Simulation summary

According to r2SCANh, Ag18In9Al8BO36 (space group P-3m1) has a ΔHf of -1.5 eV/atom.